Computed values

Crystal & Space group & Case & Functional & Remark & Result \\
\hline
NbWS2Se2 & P-6m2 & - & r2SCAN+D3(BJ) & - & lowest zone-center optical phonon frequency (negative if imaginary) 23.23 cm^-1 \\
GaSr3N3 & R3m & - & r2SCAN meta-GGA & - & electron effective mass 0.28 m_0 \\
CuPd2Zr & Pmmn & spin-orbit: if heavy & r2SCAN with the coupling to phonons & - & Sommerfeld coefficient γ (r2SCAN, SOC-corrected where applicable) 4.26 mJ/(mol K²) \\
In2HgZnF10 & P-1 & - & r2SCAN meta-GGA & - & electron effective mass 0.48 m_0 \\
Tl2Se3 & C2/c & - & r2SCAN+rVV10 & has imaginary modes & most negative phonon frequency -36 cm^-1; largest phonon frequency in the Brillouin zone 246 cm^-1 \\
Zn2MnTe3 & Cc & - & r2SCAN+rVV10 and PBEsol+U & - & clamped-ion dielectric permittivity ε(∞) 8.20; ionic permittivity 2.37; index of refraction (n) 2.86; birefringence 0.012; normal-incidence reflectivity from ε∞ 0.233; electronic polarizability αe 29.4 Å³ per formula unit \\
PuTlCl6 & R-3 & - & r2SCAN+U & - & occupation n_6s per Tl atom 1.9; centroid of the occupied Tl 6s PDOS (E_VBM = 0) -2.68 eV; occupation n_6p per Tl atom 0.6; occupation n_6d per Pu atom 2.4; occupation n_5f per Pu atom 4.8; centroid of the occupied Pu 5f PDOS (E_VBM = 0) -1.96 eV \\
AlZnIr2Fe2Hf2 & P-4m2 & - & r2SCAN meta-GGA & - & Bader volume averaged over Hf sites 12.4 Å3; Bader volume averaged over Fe sites 14.0 Å3; Bader volume averaged over Ir sites 24.5 Å3; Bader volume averaged over Zn sites 12.5 Å3; Bader volume averaged over Al sites 6.6 Å3 \\
MnCd2S3 & Cm & - & r2SCAN shifted to the HSE06 gap & - & index of refraction at 589 nm for light polarized 50° from the c-axis 2.38; principal refractive index at 589 nm (30° from b) 2.39; principal refractive index at 589 nm (29° from a) 2.41 \\
Pd3NiIr4Si4 & I-42m & - & AM05 & - & D(E) averaged from about 0.4 eV below to about 0.4 eV above EF 0.669 states/eV per atom \\
UCdLi2Cl8 & P2/m & - & r2SCAN+U & - & electron effective mass 8.70 m_0 \\
CdZnS2 & P-4m2 & Li on Cd's site & HSE06 hybrid DFT & further charges may be stable & ε(+1/-1) − Ev 0.33 eV; Ec − ε(+1/-1) 2.21 eV \\
YGe2 & Cmcm & - & r2SCAN meta-GGA & - & interband contribution to ε2 at 0.5 eV 52; interband contribution to ε2 at 0.75 eV 32; interband contribution to ε2 at 1 eV 20; interband contribution to ε2 at 1.25 eV 20; interband contribution to ε2 at 1.5 eV 19; interband contribution to ε2 at 2 eV 13 \\
MoWSeS3 & P3m1 & - & r2SCAN+rVV10 and r2SCAN & - & mean LO phonon frequency ωLO 39 meV \\
V2K4O5S2 & C2/m & - & r2SCAN meta-GGA & - & energy separation between the two highest valence bands 0.26 eV \\
UK2O2Se2 & C2/m & - & r2SCAN meta-GGA & - & distance between the nearest uranium and oxygen atoms 1.83 Å; distance between the nearest potassium and oxygen atoms 2.78 Å; distance between the nearest uranium and selenium atoms 2.85 Å \\
3C-SiC & F-43m & Rh on Si's site, in the growth that favours it most & r2SCAN with HSE06 band edges & further charges may be stable & defect formation energy at the valence band maximum (q = +1) 3.11 eV; defect formation energy at the valence band maximum (q = 0) 4.63 eV; defect formation energy at the valence band maximum (q = -1) 7.29 eV \\
P63/mmc Cr2AlC(10-10)/Fm-3m ThP(100) interface & - & - & r2SCAN+rVV10 & - & ideal work of separation 1.60 J/m^2; shortest nearest-neighbour distance across the interface 2.28 Å; work function of Cr2AlC minus that of ThP 1.54 eV \\
CsHg2AlSe4 & I222 & - & r2SCAN+rVV10 & - & E_above_hull 28 meV per atom; cohesive energy (E_coh) 2.89 eV/atom; volumetric mass density 5.81 g/cm3; formation enthalpy with spin-orbit coupling -0.796 eV/atom \\
wurtzite BeO & P63mc & vacancy-vacancy pair (V_O–V_O) & PBE0 & - & ε(+2/+1) − Ev 4.38 eV; ε(+1/0) − Ev 4.53 eV; ε(0/-1) − Ev 8.19 eV; ε(-1/-2) − Ev 8.34 eV \\
Li2P2S6 & C2/m & electrons in the conduction band & r2SCAN + spin-orbit coupling & - & peak τ-scaled power factor σS²/τ at room temperature 6.2 ×10¹⁰ W/(m K² s); peak τ-scaled power factor σS²/τ at 600 K 18 ×10¹⁰ W/(m K² s); peak τ-scaled power factor σS²/τ at 900 K 26 ×10¹⁰ W/(m K² s) \\
PtIrB & P21/m & - & r2SCAN meta-GGA & - & resistivity–mean free path product along the worst axis 11.3 ×10⁻¹⁶ Ω m² \\
Al2Au2Sm & P4/nmm & - & r2SCAN meta-GGA & metallic, and in good metals electrons carry most of the heat & Pugh ratio (K/G) 2.64; longitudinal elastic wave velocity (vl) 4.09 km s⁻¹; sound velocity vT (shear mode) 2.05 km s⁻¹; Debye-averaged speed of sound 2.30 km s⁻¹; Debye temperature 253 K; lower limit of lattice thermal conductivity 0.62 W m-1 K-1 \\
YSr2S3 & Fddd & - & r2SCAN+rVV10 & - & resistivity–mean free path product along the worst axis 30.5 ×10⁻¹⁶ Ω m² \\
Mn4O7F & P21 & - & r2SCAN+U & - & EFG Vzz (F) -10.5 ×10²¹ V/m²; F-site field-gradient asymmetry parameter 0.86 \\
ordered Hf0.5Zr0.5O2 & Pc & aluminum-silicon pair (Al_Zr–Si_Hf), atomically ordered alloy & r2SCAN meta-GGA & the host may rearrange around Al_Zr–Si_Hf(+2); the host may rearrange around Al_Zr(+1) & pair binding energy for Al_Zr⁺¹ + Si_Hf⁺¹ → (Al_Zr-Si_Hf)⁺² (positive = bound) 0.73 eV \\
CdScLaMg & F-43m & +2% uniaxial strain parallel to [100] & HSE06 hybrid DFT & - & lowest zone-center optical phonon frequency (negative if imaginary) 93.66 cm^-1 \\
Sn3Nb10Ta2As & Pmmm & - & r2SCAN meta-GGA & - & E_f -0.24 eV/atom \\
AuLaO & P4/nmm & oxygen vacancy (V_O) & HSE06 hybrid DFT & The perfect crystal gains by a distortion that a defect or a carrier set off in another calculation, so it is probably unstable at 0 K, and these numbers are for the undistorted form & ε(+2/+1) − Ev 0.34 eV; Ec − ε(+2/+1) 0.04 eV; ε(+1/0) − Ev 0.38 eV; Ec − ε(+1/0) 0.00 eV \\
RaAmP2O8 & C2/c & - & HSE06 hybrid DFT & - & calculated min. direct gap 2.07 eV \\
andalusite (Al2SiO5) & - & fluorine substitutional on oxygen (F_O), at (0.08, 0.14, 0), Wyckoff 4g, synthesis conditions most conducive to this defect & r2SCAN with HSE06 band edges & further charges may be stable & defect formation energy at the valence band maximum (q = +1) -3.33 eV; defect formation energy at the valence band maximum (q = -1) 9.50 eV \\
amorphous tin silicon tungsten oxide (Sn0.67Si0.25W0.08O2.08) & - & - & r2SCAN+rVV10 & a learned potential made the glass; this method failed its lab check; its conductivities tend to be low & AF thermal conductivity at room temperature 0.633 W m-1 K-1; coefficient of thermal diffusivity at room temperature 0.285 mm²/s \\